[r2SCAN+rVV10] ZnScInTe3 (space group Pnma): nearest neighbours (Zn–Te) = 2.63 Å, nearest neighbours (Sc–Te) = 2.87 Å, nearest neighbours (In–Te) = 3.21 Å
[r2SCAN+rVV10] ThBa2Li2S5 (space group C2/m): nearest neighbours (Li–S) = 2.30 Å, nearest neighbours (Th–S) = 2.74 Å, nearest neighbours (Ba–S) = 3.10 Å